DFT results

defect chalcopyrite HgGa2S4 by PBEsol => unit-cell volume 310.8 Å³, number of formula units Z 2
MgCd4O5 (Cm, no. 8) by r2SCAN => unit cell volume (20 atoms) 305.5 Å³
TaP (P-6m2, no. 187) by vdW-DF-C09 => unit cell volume (Z = 1) 31.27 Å³, volume per atom 15.63 Å³
Zn2SeTe (P3m1) by HSE06 => unit cell volume 312.2 Å³, number of formula units Z 3
NiCo2In3 (P4/mmm) by AM05 => volume of the conventional unit cell 88.64 Å³, number of atoms in the cell 6
Sc3Ru2PdGa3 (P-62m, no. 189) by r2SCAN => unit cell volume (Z = 1) 150.8 Å³
Mn2V3O8 (P4332) by r2SCAN+U => unit cell volume (52 atoms) 605.8 Å³
C54 TiGe2 (Fddd) by optB86b-vdW => unit cell volume 380.1 Å³, number of atoms in the cell 24
RbPaS3 (Pm-3m, no. 221) by HSE06 => volume of the conventional unit cell 143.4 Å³, number of formula units Z 1, volume per atom 28.68 Å³
In3AsSe2Br2 (Imm2, no. 44) by r2SCAN+rVV10 => conventional cell volume (Z = 2) 492.2 Å³
Fe2CoPd5 (P4/mmm) by PET-OMat-S (machine-learned potential) => cell volume V (Z = 1) 112.8 Å³, volume per atom 14.11 Å³
Sc2GaAlN4 (P3m1, no. 156) by PET-OMAD-S+D3(BJ) (machine-learned potential) => unit cell volume 97.93 Å³, number of formula units Z 1
CsAgS3 (C2/c) by HSE06 => volume of the conventional unit cell (Z = 4) 616.5 Å³, volume per atom 30.82 Å³
Er3Ru4Al12 (P63/mmc, no. 194) by r2SCAN => volume of the unit cell (Z = 2) 626.2 Å³, volume per atom 16.48 Å³
MgCd2ZnTe4 (I-42m, no. 121) by r2SCAN+rVV10 => cell volume V 521.0 Å³, number of atoms in the cell 16, volume per atom 32.56 Å³
Cu5Ga2Al3O10 (R-3m, no. 166) by r2SCAN => cell volume (hexagonal axes) 618.0 Å³, number of formula units Z 3, volume per atom 10.30 Å³
PtAg (P-6m2, no. 187) by EAM (force field) => unit cell volume (2 atoms) 30.95 Å³
SnSi7 (Pm, no. 6) by PET-OMat-S (machine-learned potential) => volume of the unit cell (8 atoms) 176.5 Å³
GeF2 (Pnma, no. 62) by r2SCAN+rVV10 => cell volume 180.6 Å³, number of atoms in the cell 12
C15 HfZn2 (Fd-3m, no. 227) by RPBE => unit cell volume (Z = 8) 404.5 Å³
baddeleyite-type TiO2 (P21/c) by r2SCAN => unit cell volume 116.1 Å³, number of atoms in the cell 12, volume per atom 9.674 Å³
alpha-As2Te3 (C2/m) by rVV10 => volume of the unit cell 608.1 Å³, number of atoms in the cell 20
Ti4TeS3 (P-6m2, no. 187) by r2SCAN => cell volume V 130.8 Å³, number of atoms in the cell 8, volume per atom 16.35 Å³
BaLaSbSe (P4/mmm, no. 123) by HSE06 => volume of the conventional unit cell 143.1 Å³, number of formula units Z 1
Pb5Zr2Ti3O15 (Pmm2) by PBEsol => unit cell volume 336.0 Å³, number of atoms in the cell 25
MgSnO3 (R32, no. 155) by rigid-ion Morse (force field) => conventional cell volume (hexagonal axes) 340.7 Å³, number of formula units Z 6, volume per atom 11.36 Å³
Y3Cu2Ga3 (Cmcm) by r2SCAN => conventional cell volume 641.6 Å³, number of atoms in the cell 32, volume per atom 20.05 Å³
Pb2LuSbO6 (Fm-3m, no. 225) by r2SCAN => unit-cell volume (Z = 4) 564.0 Å³
Sc3Pd5 (Cmcm, no. 63) by r2SCAN => volume of the unit cell (32 atoms) 540.5 Å³, volume per atom 16.89 Å³
LiIn (R-3m, no. 166) by r2SCAN => volume of the unit cell (hexagonal axes) 127.8 Å³, number of atoms in the cell 6
VNbO4 (I41md, no. 109) by SevenNet-l3i5 (machine-learned potential) => unit cell volume (Z = 4) 280.2 Å³, volume per atom 11.68 Å³
Ca2CdAsBi (Cmc21, no. 36) by HSE06 => cell volume (20 atoms) 577.3 Å³